Calculated properties

Within DFT (PBE), tetragonal SnGeC14 (space group P-4m2) is found to have a density of 4.862 g/cm^3, an average nearest-neighbor distance of 1.672 Å, a length of lattice vector a of 5.577 Å, a unit-cell edge length c of 3.948 Å and a C-site bond length averaged over the 4 nearest neighbours of 1.691 Å.
Within DFT (PBE), trigonal NaAlI2Cl2 (space group P3121) is found to have a density of 2.49 g/cm^3, a decomposition energy ΔEd (compound minus competing phases) of 25 meV atom⁻¹ and a cohesive energy per atom of 2.95 eV/atom.
Within DFT (PBE), CrFeAs (space group P-62m) is found to have a density of 7.82 g/cm^3, a decomposition energy ΔEd (compound minus competing phases) of 38 meV atom⁻¹, a cohesive energy per atom of 4.12 eV/atom and a Fermi-level density of states of 0.80 per eV per atom.
Within DFT (r2SCAN), tetragonal Eu2Y2ON3 (space group P4/mmm) is found to have a density of 7.33 g/cm^3, a decomposition energy ΔEd (compound minus competing phases) of 61 meV atom⁻¹, a cohesive energy per atom of 5.72 eV/atom and a Fermi-level density of states of 0.98 per eV per atom.
Within r2SCAN+D4, rhombohedral PCl3 (phosphorus trichloride) (space group R-3) is found to have a density of 1.89 g/cm^3.
Hf3Ge2 (space group P4/mbm) was studied in DFT (r2SCAN), where its density equals 12.06 g/cm^3, its decomposition energy ΔEd (compound minus competing phases) equals -13 meV atom⁻¹, its cohesive energy per atom equals 6.13 eV/atom and its Fermi-level density of states equals 0.60 per eV per atom.
tetragonal Tl2Al4Te9 (space group P4/m) was studied in r2SCAN+rVV10, where its density equals 5.81 g/cm^3, its decomposition energy ΔEd (compound minus competing phases) equals 26 meV atom⁻¹ and its cohesive energy per atom equals 3.26 eV/atom.
tetragonal K2Ni2VS4 (space group P42/mcm) was studied in DFT (r2SCAN), where its density equals 3.44 g/cm^3, its decomposition energy ΔEd (compound minus competing phases) equals -28 meV atom⁻¹, its cohesive energy per atom equals 4.14 eV/atom and its Fermi-level density of states equals 0.48 per eV per atom.
rhombohedral Ba2Mg14Pd3 (space group R-3m) was studied in DFT (r2SCAN), where its density equals 3.51 g/cm^3, its cohesive energy per atom equals 2.41 eV/atom and its Fermi-level density of states equals 0.47 per eV per atom.
rhombohedral La2PoTe (space group R-3m) was studied in r2SCAN+rVV10, where its density equals 7.28 g/cm^3, its decomposition energy ΔEd (compound minus competing phases) equals -8 meV atom⁻¹, its cohesive energy per atom equals 5.01 eV/atom and its Fermi-level density of states equals 0.61 per eV per atom.
Within DFT (r2SCAN), trigonal Na3Nb3O6(BO3)2 (space group P31m) is found to have a density of 3.60 g/cm^3, a decomposition energy ΔEd (compound minus competing phases) of 53 meV atom⁻¹ and a cohesive energy per atom of 6.11 eV/atom.
Within DFT (r2SCAN), NaRu(PO4)2 (space group R-3) is found to have a density of 3.43 g/cm^3 and a cohesive energy per atom of 4.99 eV/atom.
Within DFT (r2SCAN), cubic LiVO2 (space group Fd-3m) is found to have a density of 4.29 g/cm^3 and a cohesive energy per atom of 5.52 eV/atom. Measurements on it find a density of 4.23 g/cm³ (high-pressure form, cubic, single crystal).
BiSiTe3 (space group R-3) was studied in r2SCAN+rVV10, where its density equals 6.12 g/cm^3, its decomposition energy ΔEd (compound minus competing phases) equals -50 meV atom⁻¹ and its cohesive energy per atom equals 3.20 eV/atom.
tetragonal Sr2Fe(CN)2 (space group I4/mmm) was studied in DFT (r2SCAN), where its density equals 3.96 g/cm^3, its decomposition energy ΔEd (compound minus competing phases) equals 112 meV atom⁻¹, its cohesive energy per atom equals 5.22 eV/atom and its Fermi-level density of states equals 0.11 per eV per atom.
trigonal Cs2BaVI6 (space group P31c) was studied in DFT (PBE), where its density equals 3.92 g/cm^3, its decomposition energy ΔEd (compound minus competing phases) equals 47 meV atom⁻¹ and its cohesive energy per atom equals 2.94 eV/atom.